First-principles data

With AM05, we obtain for rhombohedral RuZrNbN2 [R3m] (uniaxially strained by -1% along [0001]) an electronic DOS in a window of about ±0.2 eV centered on the Fermi energy of 0.578 states/eV per atom.